{"compound": "Y2IrGa3", "space_group": "Cm", "method": "HSE06 hybrid DFT", "remark": "doubtful: it includes the strain energy of another functional's geometry", "formation energy from the elements [eV atom⁻¹]": -0.86}
{"compound": "NaAuO2", "space_group": "Cmcm", "method": "r2SCAN meta-GGA", "ε_inf": 4.01, "ε_ion": 3.40, "refraction index": 2.00, "optical birefringence": 0.735, "below-gap reflectance": 0.112, "optical polarizability [Å³ per formula unit]": 7.02}